Simulation summary

According to HSE06, AlGeSi3Te (R-3m, No. 166) has a minimum direct CB1–CB2 splitting near the CBM (HSE06, up to 5 eV) of 0.04 eV.

According to HSE06, PbSn2PoTe2 (Pnma, No. 62) has a minimum direct CB1–CB2 splitting near the CBM (HSE06, up to 5 eV) of 0.08 eV.

At the HSE06 level, wurtzite-derived Zn2PN3 shows a minimum direct CB1–CB2 splitting near the CBM (HSE06, up to 5 eV) of 1.89 eV.